First-principles data

[r2SCAN+rVV10] monoclinic C12H6O2Br4 (#5): bulk modulus divided by modulus of rigidity = 1.98, longitudinal sound velocity = 3.13 km s⁻¹, transverse elastic wave velocity vt = 1.72 km s⁻¹, mean sound velocity vm = 1.92 km s⁻¹, Debye temperature TD = 240 K, minimum lattice thermal conductivity = 0.65 W m⁻¹ K⁻¹
[r2SCAN+rVV10] tetragonal Li2BeI4 (#121): bulk modulus divided by modulus of rigidity = 2.35, longitudinal sound velocity = 2.38 km s⁻¹, transverse elastic wave velocity vt = 1.24 km s⁻¹, mean sound velocity vm = 1.39 km s⁻¹, Debye temperature TD = 129 K, minimum lattice thermal conductivity = 0.26 W m⁻¹ K⁻¹
[DFT-r2SCAN] orthorhombic La4PdAg3 (#25) (remark: metallic, and in good metals electrons carry most of the heat): bulk modulus divided by modulus of rigidity = 6.01, longitudinal sound velocity = 3.02 km s⁻¹, transverse elastic wave velocity vt = 1.11 km s⁻¹, mean sound velocity vm = 1.27 km s⁻¹, Debye temperature TD = 124 K, minimum lattice thermal conductivity = 0.32 W m⁻¹ K⁻¹
[DFT-r2SCAN] rhombohedral Sc4IrAu2Zn (#166) (remark: metallic, and in good metals electrons carry most of the heat): bulk modulus divided by modulus of rigidity = 2.74, longitudinal sound velocity = 4.29 km s⁻¹, transverse elastic wave velocity vt = 2.12 km s⁻¹, mean sound velocity vm = 2.38 km s⁻¹, Debye temperature TD = 268 K, minimum lattice thermal conductivity = 0.68 W m⁻¹ K⁻¹